Task: estimate the r²SCAN result for LaAuZnGe2 [I-4m2, #119].
Answer: formation energy relative to the convex hull 27 meV/atom, cohesive energy per atom 3.91 eV per atom, N(EF) 0.25 per eV per atom, Sommerfeld constant without mass enhancement 2.90 mJ/(mol K²), volumetric mass density 8.94 g cm⁻³ and formation enthalpy with spin-orbit coupling -0.601 eV per atom

Task: estimate the r²SCAN result for Ti2Ni [I4/mmm, #139].
Answer: formation energy relative to the convex hull 0.0 meV/atom, cohesive energy per atom 4.95 eV per atom, N(EF) 0.67 per eV per atom, Sommerfeld constant without mass enhancement 4.71 mJ/(mol K²) and volumetric mass density 5.92 g cm⁻³

Q: What does r²SCAN give for Hf4AgIn3 [I4/mmm, #139]?
A: The formation energy relative to the convex hull is 44 meV/atom, the cohesive energy per atom is 4.62 eV per atom, the N(EF) is 0.67 per eV per atom, the Sommerfeld constant without mass enhancement is 12.64 mJ/(mol K²), the volumetric mass density is 11.64 g cm⁻³ and the formation enthalpy with spin-orbit coupling is -0.178 eV per atom.

Q: What does r²SCAN give for Ta2NiPt [P4mm, #99]?
A: The formation energy relative to the convex hull is 24 meV/atom, the cohesive energy per atom is 7.04 eV per atom, the N(EF) is 0.43 per eV per atom, the Sommerfeld constant without mass enhancement is 4.08 mJ/(mol K²), the volumetric mass density is 16.49 g cm⁻³ and the formation enthalpy with spin-orbit coupling is -0.475 eV per atom.

Q: What does r²SCAN give for HfRhP [Pnma, #62]?
A: The formation energy relative to the convex hull is 0.0 meV/atom, the cohesive energy per atom is 6.38 eV per atom, the N(EF) is 0.06 per eV per atom, the Sommerfeld constant without mass enhancement is 0.45 mJ/(mol K²), the volumetric mass density is 11.57 g cm⁻³ and the formation enthalpy with spin-orbit coupling is -1.316 eV per atom.

Q: What does r²SCAN give for CuAl7 [Fm-3m]?
A: The formation energy relative to the convex hull is 67 meV/atom, the cohesive energy per atom is 3.64 eV per atom, the N(EF) is 0.32 per eV per atom, the Sommerfeld constant without mass enhancement is 6.08 mJ/(mol K²) and the volumetric mass density is 3.43 g cm⁻³.

Q: What does r²SCAN give for Zr10C9 [C2/c, #15]?
A: The formation energy relative to the convex hull is 0.0 meV/atom, the cohesive energy per atom is 7.59 eV per atom, the N(EF) is 0.22 per eV per atom, the Sommerfeld constant without mass enhancement is 9.9 mJ/(mol K²) and the volumetric mass density is 6.46 g cm⁻³.

Task: estimate the r²SCAN result for Ag8Ga3 [C2/m].
Answer: formation energy relative to the convex hull 31 meV/atom, cohesive energy per atom 2.84 eV per atom, N(EF) 0.26 per eV per atom, Sommerfeld constant without mass enhancement 6.7 mJ/(mol K²) and volumetric mass density 9.59 g cm⁻³

Task: estimate the r²SCAN+rVV10 result for U3NbSb5 [P63/mcm].
Answer: formation energy relative to the convex hull 0.0 meV/atom, cohesive energy per atom 4.89 eV per atom, N(EF) 0.60 per eV per atom, Sommerfeld constant without mass enhancement 12.78 mJ/(mol K²), volumetric mass density 10.37 g cm⁻³ and formation enthalpy with spin-orbit coupling -0.583 eV per atom

Task: estimate the r²SCAN result for Mg5PdCu4 [P4/mmm, #123].
Answer: formation energy relative to the convex hull 52 meV/atom, cohesive energy per atom 3.01 eV per atom, N(EF) 0.31 per eV per atom, Sommerfeld constant without mass enhancement 7.2 mJ/(mol K²) and volumetric mass density 5.23 g cm⁻³

Task: estimate the r²SCAN result for ZrAuGa [P63/mmc].
Answer: formation energy relative to the convex hull 50 meV/atom, cohesive energy per atom 4.61 eV per atom, N(EF) 0.60 per eV per atom, Sommerfeld constant without mass enhancement 4.23 mJ/(mol K²), volumetric mass density 10.86 g cm⁻³ and formation enthalpy with spin-orbit coupling -0.660 eV per atom

Q: What does r²SCAN give for Sc3Rh2PdSn3 [P-62m, #189]?
A: The formation energy relative to the convex hull is 17 meV/atom, the cohesive energy per atom is 4.99 eV per atom, the N(EF) is 0.25 per eV per atom, the Sommerfeld constant without mass enhancement is 5.31 mJ/(mol K²), the volumetric mass density is 7.87 g cm⁻³ and the formation enthalpy with spin-orbit coupling is -0.890 eV per atom.

Q: What does r²SCAN give for Cu8Au [I4/mmm]?
A: The formation energy relative to the convex hull is 10 meV/atom, the cohesive energy per atom is 3.85 eV per atom, the N(EF) is 0.29 per eV per atom, the Sommerfeld constant without mass enhancement is 6.12 mJ/(mol K²), the volumetric mass density is 10.7 g cm⁻³ and the formation enthalpy with spin-orbit coupling is -0.014 eV per atom.

Q: What does r²SCAN give for VCo7 [P-6m2, #187]?
A: The formation energy relative to the convex hull is 66 meV/atom, the cohesive energy per atom is 4.69 eV per atom, the N(EF) is 0.81 per eV per atom, the Sommerfeld constant without mass enhancement is 15.36 mJ/(mol K²) and the volumetric mass density is 8.87 g cm⁻³.

Q: What does r²SCAN give for CaZn13 [Fm-3c, #226]?
A: The formation energy relative to the convex hull is 4 meV/atom, the cohesive energy per atom is 1.70 eV per atom, the N(EF) is 0.15 per eV per atom, the Sommerfeld constant without mass enhancement is 4.9 mJ/(mol K²) and the volumetric mass density is 6.80 g cm⁻³.

Task: estimate the r²SCAN result for Pt2AuZn8 [Immm, #71].
Answer: formation energy relative to the convex hull 32 meV/atom, cohesive energy per atom 2.76 eV per atom, N(EF) 0.25 per eV per atom, Sommerfeld constant without mass enhancement 6.4 mJ/(mol K²), volumetric mass density 11.18 g cm⁻³ and formation enthalpy with spin-orbit coupling -0.334 eV per atom

Q: What does r²SCAN give for PrSn2 [Cmmm, #65] (remark: 4f levels left out)?
A: The formation energy relative to the convex hull is 0.0 meV/atom, the N(EF) is 0.40 per eV per atom, the Sommerfeld constant without mass enhancement is 2.82 mJ/(mol K²), the volumetric mass density is 7.31 g cm⁻³ and the formation enthalpy with spin-orbit coupling is -0.684 eV per atom.

Task: estimate the r²SCAN result for Ba2CuAu6Si [R-3m, #166].
Answer: formation energy relative to the convex hull 33 meV/atom, cohesive energy per atom 3.85 eV per atom, N(EF) 0.44 per eV per atom, Sommerfeld constant without mass enhancement 10.3 mJ/(mol K²), volumetric mass density 10.98 g cm⁻³ and formation enthalpy with spin-orbit coupling -0.533 eV per atom

Task: estimate the r²SCAN+rVV10 result for La2YSe3 [P-3m1, #164].
Answer: formation energy relative to the convex hull 2 meV/atom, cohesive energy per atom 5.68 eV per atom, N(EF) 0.57 per eV per atom, Sommerfeld constant without mass enhancement 8.10 mJ/(mol K²) and volumetric mass density 6.29 g cm⁻³

Q: What does r²SCAN give for SrY3Ag4 [P4/mmm]?
A: The formation energy relative to the convex hull is 49 meV/atom, the cohesive energy per atom is 3.47 eV per atom, the N(EF) is 0.66 per eV per atom, the Sommerfeld constant without mass enhancement is 12.40 mJ/(mol K²) and the volumetric mass density is 6.54 g cm⁻³.

Q: What does r²SCAN give for Mo2Fe3B2 [Cmmm, #65]?
A: The formation energy relative to the convex hull is 58 meV/atom, the cohesive energy per atom is 5.64 eV per atom, the N(EF) is 0.43 per eV per atom, the Sommerfeld constant without mass enhancement is 7.14 mJ/(mol K²) and the volumetric mass density is 8.15 g cm⁻³.

Q: What does r²SCAN give for Rh4ZnGa3 [R-3m, #166]?
A: The formation energy relative to the convex hull is 0.0 meV/atom, the cohesive energy per atom is 4.70 eV per atom, the N(EF) is 0.17 per eV per atom, the Sommerfeld constant without mass enhancement is 3.20 mJ/(mol K²) and the volumetric mass density is 10.62 g cm⁻³.

Task: estimate the r²SCAN result for KAg4Hg3F12 [Im-3, #204].
Answer: formation energy relative to the convex hull 68 meV/atom, cohesive energy per atom 2.73 eV per atom, N(EF) 0.29 per eV per atom, Sommerfeld constant without mass enhancement 13.8 mJ/(mol K²), volumetric mass density 6.63 g cm⁻³ and formation enthalpy with spin-orbit coupling -1.509 eV per atom

Task: estimate the r²SCAN result for IrCu2 [C2/m, #12].
Answer: formation energy relative to the convex hull 48 meV/atom, cohesive energy per atom 4.92 eV per atom, N(EF) 0.52 per eV per atom, Sommerfeld constant without mass enhancement 3.66 mJ/(mol K²), volumetric mass density 14.05 g cm⁻³ and formation enthalpy with spin-orbit coupling 0.044 eV per atom